Computed values

PBEsol predicts that SrZnSn2 (P21/m) has a unit cell volume (8 atoms) of 211.5 Å³ and a volume per atom of 26.43 Å³.